* MgCoAu2B (P4/mmm): PET-OMat-S (machine-learned potential) cell volume 73.72 Å³, number of formula units Z 1
* tetragonal As<sub>3</sub>S<sub>3</sub>O<sub>2</sub> (I4/mmm): MACE-MPA-0+D3(BJ) (machine-learned potential) unit cell volume (Z = 4) 498.8 Å³
* face-centered cubic Li: GGA-PBEsol cell volume 80.31 Å³, number of atoms in the cell 4, volume per atom 20.08 Å³
* vacancy-ordered double perovskite potassium hexachlorotitanate: PET-OMAD-S (machine-learned potential) unit cell volume 921.0 Å³, number of atoms in the cell 36
* orthorhombic MoNb<sub>2</sub>Ti<sub>3</sub>B<sub>4</sub> (Amm2): r²SCAN cell volume V (Z = 2) 237.0 Å³
* tetragonal Zn<sub>2</sub>HgMgS<sub>4</sub> (I-4): r2SCANh conventional cell volume 347.5 Å³, number of formula units Z 2, volume per atom 21.72 Å³
* hexagonal Ru<sub>2</sub>Ba<sub>4</sub>O<sub>9</sub> (P6<sub>3</sub>/mmc): r²SCAN unit-cell volume (Z = 2) 504.3 Å³, volume per atom 16.81 Å³
* tetragonal MgNa<sub>2</sub>GeS<sub>4</sub> (I-42m): BLYP+D3 volume of the unit cell (16 atoms) 349.0 Å³
* cubic Na<sub>4</sub>K<sub>3</sub>CsSe<sub>4</sub> (P-43m): PET-OMAD-S (machine-learned potential) conventional cell volume (12 atoms) 400.8 Å³
* orthorhombic VOBr<sub>3</sub> (Aem2): rev-vdW-DF2 cell volume (Z = 4) 619.0 Å³, volume per atom 30.95 Å³
* rhombohedral In<sub>4</sub>Ba<sub>3</sub>O<sub>9</sub> (R32): r2SCAN0 conventional cell volume (hexagonal axes, Z = 3) 724.8 Å³
* cubic InZnCu (F-43m): DFT-LDA unit cell volume 202.7 Å³, number of formula units Z 4, volume per atom 16.90 Å³
* cubic CuAgLaCa (F-43m): GGA-PBEsol volume of the conventional unit cell (16 atoms) 380.8 Å³, volume per atom 23.80 Å³
* monoclinic AsSe<sub>2</sub> (C2/m): r2SCAN+D3(BJ) unit cell volume 594.9 Å³, number of atoms in the cell 24, volume per atom 24.79 Å³
* monoclinic Cu<sub>2</sub>SiS<sub>3</sub>: GGA-PBEsol unit cell volume (24 atoms) 409.2 Å³
* BaCaNb2O6 (P4mm, tetragonal): MACE-MPA-0 (machine-learned potential) unit-cell volume 138.5 Å³, number of formula units Z 1
* tetragonal CdHfSc<sub>2</sub>C (P4/mmm): OFR2 unit-cell volume (Z = 1) 90.98 Å³
* WCu (P4/mmm): PET-OMAD-S (machine-learned potential) unit cell volume (Z = 1) 27.23 Å³
* orthorhombic CuCo<sub>2</sub>Hf<sub>2</sub> (Immm): r²SCAN unit cell volume 150.4 Å³, number of atoms in the cell 10, volume per atom 15.04 Å³
* tetragonal ReW<sub>5</sub>Si (P4/nmm): r²SCAN volume of the conventional unit cell (14 atoms) 212.7 Å³
* orthorhombic In<sub>9</sub>Ag<sub>2</sub>Ca<sub>3</sub> (Immm): r²SCAN cell volume V (Z = 2) 698.3 Å³
* HgIn2Se4 (I-4): BEEF-vdW unit-cell volume 437.2 Å³, number of formula units Z 2
* rhombohedral Ga<sub>3</sub>Ru<sub>4</sub>Mn (R-3m): r2SCAN+rVV10 (remark: not the ground state) cell volume V (hexagonal axes) 318.7 Å³, number of formula units Z 3, volume per atom 13.28 Å³
* Ta4NbMoC3 (P3m1): r²SCAN unit-cell volume (9 atoms) 122.7 Å³
* MnNiNd<sub>2</sub>O<sub>6</sub> double perovskite: r2SCAN+U unit cell volume (20 atoms) 228.8 Å³
* (NH4)2NaInF6 (Fm-3m): r²SCAN volume of the unit cell 630.0 Å³, number of atoms in the cell 72
* tetragonal Ni<sub>2</sub>IrNb<sub>3</sub> (P4/mmm): HSE conventional cell volume (Z = 1) 87.57 Å³
* trigonal Cd<sub>3</sub>PbSSe<sub>3</sub> (P3m1): HSE unit cell volume (Z = 1) 243.2 Å³
* monoclinic FeNiLiO<sub>3</sub> (Pm): r2SCAN+U conventional cell volume (12 atoms) 108.0 Å³
* TaNbPt (Fmmm): GGA-PBEsol volume of the conventional unit cell (Z = 8) 415.8 Å³
* cubic perovskite TiSnO<sub>3</sub>: GGA-PBE unit cell volume 61.38 Å³, number of atoms in the cell 5, volume per atom 12.28 Å³
* orthorhombic AuCo<sub>2</sub>Ti<sub>5</sub>C<sub>5</sub> (Pmma): GGA-PBEsol cell volume (26 atoms) 278.2 Å³, volume per atom 10.70 Å³